Simulation summary

La2FeZn2Ge4 [I4/mmm] by DFT (r2SCAN) -> total magnetic moment per atom 0.00 Bohr magnetons per atom
MoSc2N4 [#194] by DFT (r2SCAN) -> total magnetic moment per atom 0.00 Bohr magnetons per atom
Ti9ZnIn2 [P4/mmm] by DFT (r2SCAN) -> total magnetic moment per atom 1.09 Bohr magnetons per atom
BiTi2O6 [P-62m] by r2SCAN+rVV10 -> total magnetic moment per atom 0.10 Bohr magnetons per atom
Fe2LiKP2 [#99] by DFT (r2SCAN) -> total magnetic moment per atom 0.00 Bohr magnetons per atom
ZnCu2As2 [#166] by r2SCAN+rVV10 -> total magnetic moment per atom 0.00 Bohr magnetons per atom
MnBeS2 [#122], under an applied pressure of 3 GPa by WC -> total magnetic moment per atom 0.00 Bohr magnetons per atom
MgCr3VSe8 [R3m] by DFT-PBEsol -> total magnetic moment per atom 0.69 Bohr magnetons per atom
LaFe2Al9 [I41/amd] by DFT (r2SCAN) -> total magnetic moment per atom 0.00 Bohr magnetons per atom
manganous oxide [#36] by DFT (LDA) -> total magnetic moment per atom 0.00 Bohr magnetons per atom
C16H26Cl2CoN2O2 [#2] by r2SCAN+rVV10 -> total magnetic moment per atom 0.06 Bohr magnetons per atom
MgGdCsSe3 [#63] by r2SCAN+rVV10 -> total magnetic moment per atom 0.00 Bohr magnetons per atom
Nb3Mn [Fm-3m] by DFT (r2SCAN) -> total magnetic moment per atom 0.00 Bohr magnetons per atom
Mn3Sn [P63/mmc], (10-10) surface, 13.9 Å film by hybrid DFT (HSE06) -> total magnetic moment per atom 2.71 Bohr magnetons per atom
L10 FeNi, +3% [100] uniaxial strain, lateral dimensions fixed by DFT-PBEsol -> total magnetic moment per atom 1.63 Bohr magnetons per atom; vs measured: unstrained Fe0.5Ni0.5 (alloy, Fm-3m): saturation moment per atom = 1.56 μB (single crystal, 300 K, disordered, volume magnetization)
Cu2PtFe [#25] by DFT (r2SCAN) -> total magnetic moment per atom 0.00 Bohr magnetons per atom
TcTl2BrCl6 [#1] by r2SCAN+rVV10 -> total magnetic moment per atom 0.20 Bohr magnetons per atom
ZnAuCo2Ba4 [#187], cell parameters taken from Ba4Rh2AuZn by DFT-PBEsol -> total magnetic moment per atom 0.16 Bohr magnetons per atom
ScGdLi2F8 [#82] by DFT (r2SCAN) -> total magnetic moment per atom 0.58 Bohr magnetons per atom
Mo2VO6 [#136] by hybrid DFT (HSE06) -> total magnetic moment per atom 0.00 Bohr magnetons per atom
Sn2CoZr2 [#12] by DFT (r2SCAN) -> total magnetic moment per atom 0.00 Bohr magnetons per atom
CuNi3Co2 [#123] by DFT (r2SCAN) -> total magnetic moment per atom 0.94 Bohr magnetons per atom
AuCu3-type In3U by DFT (r2SCAN) -> total magnetic moment per atom 0.00 Bohr magnetons per atom
Co2Ta2O7 [C2/m] by r2SCAN+U -> total magnetic moment per atom 0.00 Bohr magnetons per atom